We ran DFT-r2SCAN on 3R-silver nickelate and found that its cell volume (hexagonal axes, Z = 3) is 135.7 Å³ and its volume per atom is 11.31 Å³.

When calcium hexafluorotitanate in No. 166 is calculated with DFT-PBEsol, the cell volume (hexagonal axes, 24 atoms) is 288.1 Å³ and the volume per atom is 12.01 Å³.

When SrCuCl4 in No. 140 is calculated with DFT-HSE06 (remark: not the ground state), the cell volume is 608.4 Å³ and the number of atoms in the cell is 24.

We ran DFT-PBE on B1 scandium nitride and found that its cell volume is 91.76 Å³ and its number of atoms in the cell is 8.

When Mg4La5Y3 in No. 139 is calculated with DFT-r2SCAN, the cell volume (24 atoms) is 763.3 Å³ and the volume per atom is 31.80 Å³.

We ran HSE06+D3 on Ga2PbBr6 in No. 146 and found that its cell volume (hexagonal axes) is 964.0 Å³ and its number of formula units Z is 3.

We ran SevenNet-0 (machine-learned potential) on hafnium sesquioxide in No. 12 and found that its cell volume is 252.3 Å³, its number of atoms in the cell is 20 and its volume per atom is 12.62 Å³.

When RuNiCuAl3 in No. 63 is calculated with SevenNet-0 (machine-learned potential) (remark: doubtful: it relaxed to a cell whose proportions differ from the given one's by over 8%), the cell volume (Z = 4) is 317.8 Å³ and the volume per atom is 13.24 Å³.

When Mg2TiCu in No. 139 is calculated with r2SCAN+SOC, the cell volume (Z = 4) is 279.8 Å³.

We ran DFT-PBE on zinc-blende GaSb in F-43m and found that its cell volume (Z = 4) is 239.6 Å³ and its volume per atom is 29.95 Å³.

When cation-ordered wurtzite Zn3WN4 is calculated with SevenNet-l3i5 (machine-learned potential), the cell volume is 202.1 Å³, the number of atoms in the cell is 16 and the volume per atom is 12.63 Å³.

We ran DFT-r2SCAN on CaCu2O2 in No. 141 and found that its cell volume is 262.2 Å³, its number of formula units Z is 4 and its volume per atom is 13.11 Å³.

When KMnTe2 in I-4m2 is calculated with DFT-r2SCAN, the cell volume is 269.3 Å³ and the number of formula units Z is 2.

When zinc-blende gallium phosphide in No. 216 is calculated with PET-MAD-S 1.6 (machine-learned potential), the cell volume is 161.7 Å³ and the number of atoms in the cell is 8.

When TiO2 in P42/nmc is calculated with PET-MAD-S 1.6 (machine-learned potential), the cell volume is 59.41 Å³, the number of formula units Z is 2 and the volume per atom is 9.901 Å³.

When CuNiSb in No. 216 is calculated with DFT-HSE06, the cell volume (12 atoms) is 193.1 Å³ and the volume per atom is 16.09 Å³.

We ran PET-OMat-S (machine-learned potential) on Sb2AlAs3 in I-4m2 and found that its cell volume (12 atoms) is 356.3 Å³ and its volume per atom is 29.69 Å³.

When aluminum oxyfluoride in No. 157 is calculated with r2SCAN+D4, the cell volume is 82.53 Å³, the number of atoms in the cell is 9 and the volume per atom is 9.170 Å³.

We ran DFT-r2SCAN on Al4NP2Sb in No. 46 and found that its cell volume is 619.0 Å³ and its number of formula units Z is 4.

When AlB2-type scandium diboride in No. 191 is calculated with DFT-HSE06, the cell volume is 29.91 Å³ and the number of formula units Z is 1.

We ran DFT (LDA) on CsLiTe in No. 62 and found that its cell volume is 432.0 Å³ and its number of formula units Z is 4.

When tungsten trioxide in No. 9 is calculated with DFT-r2SCAN, the cell volume (32 atoms) is 540.5 Å³.

When Co5CuGa4 in No. 123 is calculated with DFT-PBEsol, the cell volume (10 atoms) is 113.1 Å³.

When Ag3Ni2O6 in No. 12 is calculated with DFT-r2SCAN, the cell volume (Z = 2) is 255.6 Å³.